{"formula": "Cd2GeS4", "sg": "I-4", "xc": "r2SCAN meta-GGA", "remark": "without LO-TO splitting", "maximum zone-center phonon frequency (no LO-TO splitting) [cm⁻¹]": 383}